monoclinic NaCrSi2O6 (#15) | PBE+D3 | formation energy: -2.51 eV per atom